Y2GaH2 (space group P-3m1) by DFT (r2SCAN) => net spin moment 0.00 μ_B/atom
Nb2Se9 (space group P-1) by r2SCAN+rVV10, an upper bound => potential well depth ΔE of the polar state 0.0 meV/atom, polarization switching barrier 0.0 meV/atom
Mg2InGa (space group Pmma), no spin by DFT (r2SCAN) => cell volume per atom 20.6 A^3/atom
ordered W0.5Mo0.5O3 (space group P21), -2% isotropic strain within the (001) plane by DFT (r2SCAN) => theoretical VBM–CBM gap 1.67 eV
Pd5InAs (space group P4/mmm) by phonons alone in PBEsol, at 300 K => 300 K mean free path of conduction electrons 31.9 nm
AgTmS2 (space group I41md) by hybrid DFT (HSE06) (remark: 4f levels left out) => theoretical VBM–CBM gap 1.87 eV
Cs2UO4 (space group I4/mmm) by r2SCAN+rVV10 => crystal density 6.65 g/cc, ΔE vs. competing phases -110 meV/atom, crystal binding energy relative to isolated atoms 5.59 eV/atom; vs observed: density = 6.6 g/cm³ (tetragonal, 298 K)
ordered CuS0.5Te0.5 (space group P4mm), nanosheet, 3 ML by PBE+D3(BJ) => cleavage energy Ecl 0.88 J/m2
Mg4P2Te (space group I-4m2) by hybrid DFT (HSE06) => net spin moment 0.00 μ_B/atom
Mo2Co3Si Laves phase, double counting: fixed, kelvin: 600 by PBEsol+DMFT at 600 K with a fixed double counting => minimum of the magnetic-ion character at the VBM and at the CBM (DMFT, 0 if gapless or if the gap is set by a wide band) 0.0 %
barium hydride fluoride (space group Pnma) by DD-RSH-CAM with spin-orbit coupling => theoretical VBM–CBM gap 6.43 eV
K5As2O4(N3)3 (space group Cm) by r2SCAN+rVV10 => crystal density 2.53 g/cc, ΔE vs. competing phases 142 meV/atom, crystal binding energy relative to isolated atoms 4.02 eV/atom
Ta5Mo2B4C4 (space group Immm) by DFT (PBEsol) => net spin moment 0.00 μ_B/atom
CoCrO(AsO4) (space group C2/c) by PBE+U => net spin moment 0.00 μ_B/atom
KNi4BeAs2 (space group P4/mmm) by DFT (PBEsol) => cell volume per atom 15.6 A^3/atom
LaIrSi3 (space group I4mm) by DFT (r2SCAN) => net spin moment 0.00 μ_B/atom